First-principles data

Y6Rh2S [P21/c, No. 14] | DFT-r2SCAN | Fermi-level density of states: 0.91 per eV per atom